Computed values

Calculations on Ca₃ZnO₄ [Cmmm] with DD-RSH-CAM yield a computed E_gap of 6.12 eV.
With HSE06 hybrid DFT, we obtain for AsPO5 [C2/c] a computed E_gap of 4.80 eV.
With DFT-LDA, we obtain for UCo₂Si₂ [Fmmm] (biaxially strained by +3% in the (001) plane) a computed E_gap of 0.00 eV.
With r2SCAN meta-GGA, we obtain for Zr₃Ge₂ [P4/mbm] a computed E_gap of 0.00 eV.
With HSE06 hybrid DFT, we obtain for Co2(AsO4)(OH) [Pnnm] a computed E_gap of 3.52 eV.
Calculations on YSc₂Fe₉ [R3̄m] with r2SCAN meta-GGA yield a computed E_gap of 0.00 eV.
Calculations on Sr2YAg5S6 [C2/m] with HSE06 hybrid DFT yield a computed E_gap of 2.29 eV.
With r2SCAN meta-GGA, we obtain for MgPtMoO₆ [P2/c] a computed E_gap of 0.60 eV.
Calculations on NaNd₂OsO₆ [P2₁/c] with r²SCAN+rVV10 (remark: 4f levels left out) yield a computed E_gap of 1.47 eV.
With TASK, we obtain for Mg₂AuInS₄ [I4̄2m] (biaxially strained by +1% in the (001) plane) a computed E_gap of 2.40 eV.
Calculations on YRuZn [Imma] with r2SCAN meta-GGA yield a computed E_gap of 0.00 eV.
Calculations on PbMgSc₄S₈ [F4̄3m] with HSE06 hybrid DFT yield a computed E_gap of 1.63 eV.
Calculations on TlSe-type thallium indium ditelluride (using the r2SCAN-rVV10 relaxed structure) with G₀W₀@r²SCAN yield a computed E_gap of 1.21 eV. When TlInTe2 (I4/mcm) is measured, the band gap is 0.86 eV (indirect).
With HSE06 hybrid DFT, we obtain for C₆H₈KN₅O₂ [C2/c] a computed E_gap of 4.75 eV.
Calculations on Co₂CrGe Heusler alloy with HSE06 hybrid DFT yield a computed E_gap of 0.00 eV.
With DFT (PBEsol), we obtain for K2CdSnS4 [C2] (-0.8% uniaxial strain along [010]) a computed E_gap of 1.88 eV. Experimentally, unstrained K2CdSnS4 (monoclinic) has a band gap of 2.2 eV.
Calculations on ErScO₂Se [P2₁/m] with HSE06 hybrid DFT (remark: 4f levels left out) yield a computed E_gap of 3.29 eV.
Calculations on gamma-MgH2 [Pbcn] (+1.6% uniaxial strain along [010], other dimensions held) with HSE06 hybrid DFT yield a computed E_gap of 4.81 eV.
With HSE06 hybrid DFT, we obtain for BaGd2Mn2O7 [P42/mnm] a computed E_gap of 0.00 eV.
With HSE06 hybrid DFT, we obtain for K₃TlCe₂S₆ [C2/m] a computed E_gap of 1.19 eV.
Calculations on MnFeCo₂Pd₄ [Pmm2] (with the lattice vectors of MnFeCo₂Ni₄) with DFT (PBEsol) yield a computed E_gap of 0.00 eV.
Calculations on In3Al2As4Sb [R3m] with HSE03 yield a computed E_gap of 0.00 eV.
With HSE06 hybrid DFT, we obtain for CrTi₃Sn₂(PO₄)₆ [R3] a computed E_gap of 1.24 eV.
With r2SCAN meta-GGA, we obtain for ErTmO₂(CN₂) [P3m1] (remark: 4f levels left out) a computed E_gap of 4.42 eV.